* monoclinic Cr-Pd-Pt compound CrPd2Pt8 [C2/m, No. 12]: r2SCAN meta-GGA compression modulus 240 GPa
* rhombohedral MgPtO3 (magnesium platinum oxide) [R3c, No. 161]: r2SCAN meta-GGA compression modulus 201 GPa
* tetragonal Sc2Ir5InSi2 (scandium iridium indium silicide) [P4/mbm, No. 127]: r2SCAN meta-GGA compression modulus 210 GPa
* monoclinic Sc2S3 (scandium(III) sulfide) [P21/m, No. 11]: r2SCAN+rVV10 compression modulus 68 GPa
* cubic praseodymium aluminate: r2SCAN meta-GGA compression modulus 217 GPa
* rock salt lanthanum monosulfide [Fm-3m, No. 225]: r2SCAN meta-GGA compression modulus 85 GPa [measured: bulk modulus = 83 GPa (fcc)]
* orthorhombic Ti2CuB3 (titanium copper boride) [Cmcm, No. 63]: r2SCAN meta-GGA compression modulus 222 GPa
* monoclinic Y3Co2Ge4 (yttrium cobalt germanide) [C2/m, No. 12]: r2SCAN meta-GGA compression modulus 98 GPa
* monoclinic SbSi3Te6 [P21/m, No. 11]: r2SCAN+rVV10 compression modulus 27 GPa
* ThCr2Si2-type Pd2LaAs2: r2SCAN meta-GGA compression modulus 112 GPa
* alpha-Zr2N2S: r2SCAN+rVV10 compression modulus 172 GPa
* rhombohedral Zr4AlN5 (zirconium aluminum nitride) [R-3m, No. 166]: MACE-MPA-0 (machine-learned potential) compression modulus 233 GPa
* tetragonal ZrKCs2OF5 [I4mm, No. 107]: r2SCAN meta-GGA compression modulus 36 GPa
* monoclinic Re2PCl13 [P21/m, No. 11]: r2SCAN+rVV10 compression modulus 12 GPa
* trigonal Zn2Hg4S3Se3 [P3m1, No. 156]: DFT (PBEsol) compression modulus 58 GPa
* SrNi2Al [R-3m]: r2SCAN meta-GGA compression modulus 70 GPa
* cubic Co-Cu compound Co7Cu [Fm-3m, No. 225]: BEEF-vdW compression modulus 179 GPa
* monoclinic NaCrF4 (sodium chromium fluoride) [P21/c, No. 14]: r2SCAN+U compression modulus 50 GPa
* Rh5Pt [P-62m]: HSE06 hybrid DFT compression modulus 285 GPa
* Y2InGaC2O2 [P3m1], 1 + 1 superlattice: MACE-MPA-0 (machine-learned potential) compression modulus 105 GPa
* orthorhombic Cs-Rb-Li-Bi compound CsRbLi4Bi2 [Pmm2, No. 25]: DFT-LDA compression modulus 18 GPa
* tetragonal CuGa2Te4 (copper gallium telluride) [I-4, No. 82]: r2SCAN meta-GGA compression modulus 35 GPa
* monoclinic Ag2CuNiF6 (silver copper nickel fluoride) [P21/c, No. 14]: r2SCAN+U compression modulus 84 GPa
* cinnabar-type mercury telluride: r2SCAN+rVV10 compression modulus 27 GPa [measured: HgTe (F-43m): bulk modulus = 45.5 GPa]